First-principles data

Crystal, Space group, Functional, Result
Sn7GeO16, Immm, r2SCAN, theoretical bandgap 1.8 eV
C11H20Cl3GaN2, P-1, r²SCAN+rVV10 shifted to the HSE06 gap, long-wavelength refractive index 1.66; optical permittivity ε_opt 2.76; optical constant n at 589 nm 1.69; zero-frequency electronic birefringence Δn(0) 0.103; birefringence value (Δn) at λ = 589 nm 0.112; νd 41